MgMn2Al5 (space group #139); SOGGA11 (remark: doubtful: it includes the strain energy of another functional's geometry); enthalpy of formation: -0.11 eV per atom
La2Ni4RhGe3 (space group P-4m2); r2SCAN; enthalpy of formation: -0.60 eV per atom
Ba2LiIn7 (space group #115); r2SCAN; enthalpy of formation: -0.52 eV per atom
CuTlSeS (space group P-4); PET-MAD-S 1.6 (machine-learned potential); enthalpy of formation: -0.33 eV per atom
Ga2SiO3 (space group P1), no spin; r2SCAN; enthalpy of formation: -1.99 eV per atom
Ti2SeO (space group #189); PBEsol; enthalpy of formation: -1.47 eV per atom
La2IrPd3In2 (space group #156); r2SCAN; enthalpy of formation: -0.77 eV per atom
Ho2O2S (space group P-3m1); r2SCAN; enthalpy of formation: -3.58 eV per atom
BaFeRhO6 (space group #149); r2SCAN+U; enthalpy of formation: -1.50 eV per atom
Hg3S2Se (space group C2/c); PET-OMat-S (machine-learned potential); enthalpy of formation: -0.12 eV per atom
Li4CaLaInTe2 (space group P4/nmm); r2SCAN; enthalpy of formation: -0.88 eV per atom
Ba2Zn7Al (space group #115); SevenNet-0 (machine-learned potential); enthalpy of formation: -0.24 eV per atom